Calculated properties

Task: estimate the r2SCAN+rVV10 result for C$_{15}$H$_{10}$O$_2$ [P$\bar{1}$].
Answer: hole effective mass at 10° from [110] 7.8 m_0 and hole effective mass at 13° from [1$\bar{1}$0] 33 m_0

Task: estimate the r2SCAN result for FeNi$_5$ [Amm2].
Answer: net spin moment 1.09 Bohr magnetons per atom

Task: estimate the r2SCAN+rVV10 result for AsN$_9$ [P2$_1$/c].
Answer: ΔE$_f$ 0.63 eV per atom

Q: What does r2SCAN and r2SCAN+rVV10 give for silicon monoselenide [Cmc2$_1$] (remark: signs depend on the cell's orientation)?
A: The electro-optic coefficient r$_{33}$ is 96.4 pm/V, the electro-optic coefficient r$_{23}$ is 5.42 pm/V, the electro-optic coefficient r$_{51}$ is 2.13 pm/V, the electro-optic coefficient r$_{13}$ is 2.04 pm/V and the electro-optic coefficient r$_{42}$ is 1.06 pm/V.